Calculations on Hg2Cs2Te2S in C2/m with r²SCAN+rVV10 yield a calculated band gap Eg of 0.75 eV.

With GGA-PBEsol, we obtain for the (001) surface of Rh2Ni in Pmmn (15.5 Å film) a calculated band gap Eg of 0.00 eV.

Calculations on Re4Si7 in Cm with r²SCAN yield a calculated band gap Eg of 0.15 eV. In the lab, ReSi1.75 (alloy, triclinic, P1) shows a band gap of 0.12 eV (298 K, indirect, optical measurements).

With r²SCAN, we obtain for In8Mg2Ca in C2/m a calculated band gap Eg of 0.00 eV.

With TASK, we obtain for HgMgSi2As4 in Fmm2 a calculated band gap Eg of 0.88 eV.

With GGA-PBEsol, we obtain for FePtF6 in R-3 (on the lattice of CuPtF6) a calculated band gap Eg of 0.00 eV.

With HSE, we obtain for Li15N8H9 in Pc a calculated band gap Eg of 3.91 eV.

With rVV10, we obtain for VHfSe3Te in P3m1 (in the HfSnSe3Te lattice) a calculated band gap Eg of 0.00 eV.

With HSE, we obtain for SrCu3S3 in R-3 a calculated band gap Eg of 0.00 eV.

With HSE, we obtain for Co3O4 in Fd-3m a calculated band gap Eg of 3.39 eV.

With r²SCAN+U, we obtain for V2Sc2O7 in P-1 a calculated band gap Eg of 0.72 eV.

With G0W0 from r²SCAN, we obtain for Bi2CdS4 in C2/m (on the r2SCAN+rVV10 structure) a calculated band gap Eg of 2.05 eV.

With GGA-PBEsol, we obtain for Ta3Si in I-4 a calculated band gap Eg of 0.00 eV. Measurements on Ta3Si (A15, Pm-3n) find a band gap of 0 eV (a metal, no gap).

Calculations on PuLi2SbS4 in P2/m with HSE yield a calculated band gap Eg of 1.68 eV.

With r²SCANh, we obtain for SrW2O6 in Pnma a calculated band gap Eg of 0.00 eV.

Calculations on Cd5HgSe3Te3 in P3m1 with MN12-SX yield a calculated band gap Eg of 0.62 eV.